DFT results

| crystal | space group | functional | bulk modulus [GPa] |
|---|---|---|---|
| Ba4Sr6CoPd | Pmmm | MACE-MPA-0 (machine-learned potential) | 14 |
| hexagonal HoCuSi | P63/mmc, No. 194 | r2SCAN | 104 |